| compound | space group | functional | unsigned on-site spin magnetic moment (Cu, w/ SOC) [μ_B] | Cm spin moment magnitude (with SOC) [μ_B] |
|---|---|---|---|---|
| CuCm₂O₄ | No. 139 | r2SCAN+U | 0.49 | 6.14 |